First-principles data

rock-salt CdS (Fm-3m) by DFT-LDA → energy relative to the wurtzite structure 72.06 meV/atom